{"formula": "MnTlSn", "sg": "I4mm", "xc": "LDA", "lowest zone-center optical phonon frequency (negative if imaginary) [1/cm]": 44.78}
{"formula": "Pd5InAs", "sg": "#123", "xc": "r²SCAN", "lowest zone-center optical phonon frequency (negative if imaginary) [1/cm]": 85.34}
{"formula": "Ti2ZrHfAs2", "sg": "#107", "xc": "MACE-MPA-0 (machine-learned potential)", "lowest zone-center optical phonon frequency (negative if imaginary) [1/cm]": 96.29}
{"formula": "AgAuRhY", "sg": "#47", "xc": "MACE-MPA-0 (machine-learned potential)", "lowest zone-center optical phonon frequency (negative if imaginary) [1/cm]": 90.94}
{"formula": "ordered ScTe0.5S0.5", "sg": "#160", "case": "biaxial ε∥ = -2%, (11-20) plane", "xc": "r²SCAN", "lowest zone-center optical phonon frequency (negative if imaginary) [1/cm]": 147.5}
{"formula": "spinel Ni2GeO4", "case": "P = 16 GPa", "xc": "HSE12s", "lowest zone-center optical phonon frequency (negative if imaginary) [1/cm]": 181.7}
{"formula": "Ba3SrTa2O9", "sg": "P-3m1", "xc": "HISS", "lowest zone-center optical phonon frequency (negative if imaginary) [1/cm]": -89.55}
{"formula": "Bi6WO12", "sg": "R-3", "xc": "SevenNet-0 (machine-learned potential)", "lowest zone-center optical phonon frequency (negative if imaginary) [1/cm]": 60.86}
{"formula": "AlPTeSe3", "sg": "#1", "xc": "GGA-PBEsol", "lowest zone-center optical phonon frequency (negative if imaginary) [1/cm]": 47.89}
{"formula": "Ti2LaBaO6", "sg": "#123", "xc": "MACE-MPA-0 (machine-learned potential)", "lowest zone-center optical phonon frequency (negative if imaginary) [1/cm]": 41.19}
{"formula": "UV2", "sg": "Fd-3m", "case": "+4.5% uniaxial strain along [001]", "xc": "GGA-PBEsol", "lowest zone-center optical phonon frequency (negative if imaginary) [1/cm]": 79.61}
{"formula": "CaScLi2Ga2", "sg": "P-3m1", "case": "+4.5% biaxial strain in the (0001) plane, other dimensions held", "xc": "GGA-PBEsol", "lowest zone-center optical phonon frequency (negative if imaginary) [1/cm]": 70.41}
{"formula": "ZrMg2N2", "sg": "#164", "case": "-3% uniaxial strain parallel to [0001]", "xc": "HSE", "lowest zone-center optical phonon frequency (negative if imaginary) [1/cm]": 170.8}
{"formula": "AgAu3", "sg": "#25", "case": "P = 4.5 GPa", "xc": "HSE", "lowest zone-center optical phonon frequency (negative if imaginary) [1/cm]": 50.54}
{"formula": "Nb2VMo", "sg": "Fm-3m", "xc": "BLYP", "lowest zone-center optical phonon frequency (negative if imaginary) [1/cm]": 186.7}
{"formula": "AgPt6Mg", "sg": "#225", "xc": "HSE", "lowest zone-center optical phonon frequency (negative if imaginary) [1/cm]": 92.53}